Computed values

AlGa2N3 [Cmc2_1, orthorhombic] was studied in DFT (r2SCAN), where its mean electron mass equals 0.25 electron masses.